First-principles data

## zircon-type ZrSiO4, aluminum diffusing interstitially, q=+3
RPA+ on r²SCAN's orbitals results
remark: this method missed its lab check
migration barrier (along [0 0 1]): 0.53 eV